DFT results

| Compound | Space group | Case | Functional | Remark | Result |
|---|---|---|---|---|---|
| RhPd | P-3m1 | - | PBEsol+DMFT | - | largest lasting moment of a d shell in the paramagnet 0.244 μB; largest instantaneous moment of a d shell 1.342 μB; mass enhancement of the quasiparticles 1.270 |
| film of CuInSe2(103) on AgAlSe2(103), fit 2 | - | - | r2SCAN+rVV10 with HSE06 band edges | not checked against measurements | valence offset (film less substrate) 0.70 eV; conduction offset (film less substrate) -0.87 eV |
| tetragonal YbCo2Ge2 | I4/mmm, no. 139 | - | DFT (r2SCAN) | doubtful | density of states within about 0.4 eV of the Fermi level 2.315 states/eV per atom |
| BaCaF2 | R-3m | - | DFT (r2SCAN) | - | mean on site force constant (Ba) 82 N/m; mean on site force constant (Ca) 70 N/m; mean on site force constant (F) 57 N/m |
| tetragonal AgBiMo4O14 | I4, no. 79 | - | DFT (r2SCAN) | has imaginary modes | most imaginary phonon frequency -21 cm-1; highest phonon frequency 988 cm-1; highest longitudinal phonon frequency at gamma 988 cm-1 |
| hexagonal La5ZnPb3 | P63/mcm, no. 193 | -1.6% (0001) biaxial strain | hybrid DFT (HSE06) | - | computed band gap 0.00 eV |
| (001) monoclinic Tl2Hg3S4 surface | C2/c, no. 15 | outermost layer Tl, subsurface S | r2SCAN+rVV10 | - | outer atoms move out from slab middle (Tl) -0.03 Å |
| rhombohedral CdInPS | R3m, no. 160 | carbon on the phosphorus site (C_P), in the growth environment that most promotes this defect | r2SCAN+rVV10 with HSE06 band edges | - | formation energy with Fermi level in mid gap 2.64 eV |
| hexagonal Zn4In2O7 | P63/mmc, no. 194 | - | DFT (r2SCAN) | - | electrons per atom (filled shells, O 2p) 5.2; band centre from the valence band top (filled shells, O 2p) -2.62 eV |
| tetragonal Mg30NiVO32 | P4/mmm, no. 123 | - | hybrid DFT (HSE06) | - | computed band gap 2.90 eV |
| tetragonal Mo2Ag2Cu | I4mm, no. 107 | - | r2SCAN+SOC | - | volume 15.2 Å³/atom |
| TiPtCu2Zn | P21/m | - | DFT (r2SCAN) | - | unscreened plasma energy of free electrons 3.25 eV; least unscreened plasma energy over polarisations 2.34 eV; lowest plasmon 13.69 eV; sunlight absorbed by an opaque piece 43 %; daylight through a 10 nm film 21 %; width of hyperbolic range 0.00 eV |
| monoclinic SrSn(PO4)2 | C2/c, no. 15 | for T = 600 K | DFT (r2SCAN) | - | cubic forces at classical thermal displacements percent of harmonic 19; four phonon percent of heat carrying phonons scattering 20; tunnelling percent of conductivity 29 |
| monoclinic Tl2Cu2TeO6 | C2/m, no. 12 | - | hybrid DFT (HSE06) | - | sizes of the largest moments within atomic spheres (Cu) 0.74 μB |
| orthorhombic ScZn2Al | Amm2, no. 38 | - | DFT (r2SCAN) | - | states at the Fermi level 0.50 per eV per atom |
| cubic NbCoNiAl | F-43m, no. 216 | [111] axis strained uniaxially by +2% | SevenNet-l3i5 (machine-learned potential) | - | lowest optical phonon at the zone centre (negative if imaginary) 73.59 cm⁻¹ |
| (31-1) monoclinic Mg2Ti3O8 surface | C2/m, no. 12 | outermost layer O, subsurface O and TiO | DFT (r2SCAN) | - | outer atoms move out from slab middle (O) 0.03 Å |
| orthorhombic IrCuZn3 | Cmmm, no. 65 | - | the RPA on the bulk modulus (on r2SCAN's orbitals) | - | bulk modulus by the RPA 148 GPa |
| CdSnF6 | P312 | on the lattice of MgSnF6 | G0W0+BSE | - | binding energy of the lowest direct exciton 1.102 eV; refractive index at 589 nm with excitons 1.570 |
| (001) orthorhombic Mg5Pt6Al surface | Immm, no. 71 | film thickness 12.4 Å | hybrid DFT (HSE06) | - | density of states within about 0.2 eV of the Fermi level 0.346 states/eV per atom |
| hexagonal magnesium oxide (MgO) | P63/mmc, no. 194 | - | DFT (r2SCAN) | - | mean on site force constant (Mg) 191 N/m; mean on site force constant (O) 199 N/m |
| orthorhombic Ca3Cu4Zn4 | Immm, no. 71 | - | DFT (r2SCAN) | - | plasma frequency 5.40 eV; rms Fermi velocity 6.78 ×10⁵ m/s; resistivity times mean free path 12.2 ×10⁻¹⁶ Ω m²; lowest plasma frequency 5.15 eV; highest plasma frequency 5.78 eV; resistivity times mean free path along best axis 10.6 ×10⁻¹⁶ Ω m² |
| Ni3ZnC | Pm-3m | +0.8% biaxial strain in the (001) plane | DFT (r2SCAN) | - | density 8.014 g/cm³; mean distance to the nearest neighbour 2.023 Å; shortest distance from Zn to its first shell of neighbours 2.642 Å; longest distance from Zn to its first shell of neighbours 2.660 Å; strain normal to the (001) plane -0.545 % |
| orthorhombic potassium tritelluride (K2Te3) | Pnma, no. 62 | fluorine on the tellurium site (F_Te), on the 4c site with fractional coordinates (0.24, 0.25, 0.79) | hybrid DFT (HSE06) | - | transition level above valence band (+1/0) 0.46 eV; transition level below conduction band (+1/0) 0.81 eV; transition level above valence band (0/-1) 0.56 eV; transition level below conduction band (0/-1) 0.71 eV |
| trigonal Mo2TiS6 | P-31m, no. 162 | - | HSEsol | - | computed band gap 0.00 eV |
| Ta3C | C2/m | - | DFT (r2SCAN) | - | net moment 0.00 μB/atom |
| rhombohedral barium hexafluorostannate (BaSnF6) | R-3m, no. 166 | - | DFT-PBEsol | - | lowest optical phonon at the zone centre (negative if imaginary) -42.32 cm⁻¹; mean electronic relative permittivity 2.433; long-wavelength refractive index (mean over directions) 1.560; birefringence (extraordinary less ordinary index) 0.035 |
| cubic AgIn2 | Fm-3m, no. 225 | - | DFT (r2SCAN) | - | reflectance (450 nm) 86 %; reflectance (550 nm) 86 %; reflectance (633 nm) 85 %; reflectance (650 nm) 84 % |
| CaLaIn4 | Imm2 | -3% uniaxial strain along [100], other dimensions held | DFT (r2SCAN) | - | mean distance to the nearest neighbour 3.040 Å; shortest distance from Ca to its first shell of neighbours 3.378 Å; longest distance from Ca to its first shell of neighbours 3.454 Å |
| Ir4Sn3Ge | Pm | - | DFT (r2SCAN) | - | states at the Fermi level per eV per atom of its element (Ir 5d) 0.40; states at the Fermi level per eV per atom of its element (Sn 5s) 0.052; states at the Fermi level per eV per atom of its element (Sn 5p) 0.21; states at the Fermi level per eV per atom of its element (Ge 4s) 0.050; states at the Fermi level per eV per atom of its element (Ge 4p) 0.23 |
| Pd6Ag5Ga | Immm | - | DFT (r2SCAN) | - | states at the Fermi level 0.24 per eV per atom |
| In3GaP3Sb | Cm | - | LAK | doubtful: it includes the strain energy of another functional's geometry | energy of formation -0.35 eV/atom |